Calculated properties

Task: estimate the r²SCAN result for Fe4Pd5Rh2 [C2/m, no. 12].
Answer: magnetisation 1.24 T and spin polarisation at Fermi level -55 %

Task: estimate the r2SCAN+U result for MgO12P3TiV [Cc, no. 9].
Answer: magnetisation 0.11 T

Task: estimate the r2SCAN+U result for Cs2Ba2PuO6 [C2/m].
Answer: magnetisation 0.091 T

Task: estimate the r²SCAN result for U2Cr30P19 [P-6].
Answer: magnetisation 0.12 T and spin polarisation at Fermi level 9 %

Q: What does r2SCAN+U give for Mo2O2(PO4)(P2O7) [Cc]?
A: The magnetisation is 0.042 T.

Task: estimate the r2SCAN+rVV10 result for Na3PaSc2Te6 [C2/m, no. 12].
Answer: magnetisation 0.063 T and spin polarisation at Fermi level 77 %

Q: What does r²SCAN give for Ni4PdW [F-43m, no. 216]?
A: The magnetisation is 0.13 T and the spin polarisation at Fermi level is -3 %.

Q: What does r²SCAN give for Mn4S8Zn [F-43m, no. 216]?
A: The magnetisation is 0.67 T and the spin polarisation at Fermi level is 100 %.

Q: What does r²SCAN give for BiSnIrO6 [P-31c]?
A: The magnetisation is 0.19 T and the spin polarisation at Fermi level is -91 %.

Task: estimate the r2SCAN+U+rVV10 result for F6Hg3MoTe2 [C2/m, no. 12].
Answer: magnetisation 0.098 T

Q: What does r²SCAN give for ScHf2TaCo8 [R3m]?
A: The magnetisation is 0.61 T and the spin polarisation at Fermi level is 3 %.

Q: What does r²SCAN give for Al6Fe6Y [Immm, no. 71]?
A: The magnetisation is 0.78 T and the spin polarisation at Fermi level is 5 %.

Q: What does r2SCAN+rVV10 give for Rb3Sc2Se6U [C2/m, no. 12]?
A: The magnetisation is 0.10 T.

Q: What does r2SCAN+U give for MoO24P6V3 [P1, no. 1]?
A: The magnetisation is 0.080 T.

Task: estimate the r2SCAN+U result for Rb3Cu2CoCl9 [P-3m1].
Answer: magnetisation 0.033 T and spin polarisation at Fermi level 100 %

Q: What does r²SCAN give for La2NSe [R3m, no. 160]?
A: The magnetisation is 0.10 T and the spin polarisation at Fermi level is 7 %.

Q: What does r2SCAN+rVV10 give for Ba4TaAs4 [P42/nmc]?
A: The magnetisation is 0.037 T and the spin polarisation at Fermi level is 66 %.

Task: estimate the r2SCAN+rVV10 result for Ag2Ba8Ni [C2/m, no. 12].
Answer: magnetisation 0.005 T and spin polarisation at Fermi level -21 %

Task: estimate the r²SCAN result for Am2CeN3 [Immm, no. 71].
Answer: magnetisation 1.58 T and spin polarisation at Fermi level 94 %

Q: What does r²SCAN give for F6MgRbZn [Imma, no. 74]?
A: The magnetisation is 0.088 T and the spin polarisation at Fermi level is -100 %.

Q: What does r²SCAN give for LaSc3Zn4 [P4/mmm, no. 123]?
A: The magnetisation is 0.038 T and the spin polarisation at Fermi level is 19 %.

Q: What does r²SCAN give for AlFe2Si [P4/mmm, no. 123]?
A: The magnetisation is 0.11 T and the spin polarisation at Fermi level is -58 %.

Task: estimate the r²SCAN result for CeCrOS2 [C2/m, no. 12].
Answer: magnetisation 0.55 T and spin polarisation at Fermi level 100 %

Task: estimate the r2SCAN+U result for B2CrO6Y [R-3, no. 148].
Answer: magnetisation 0.34 T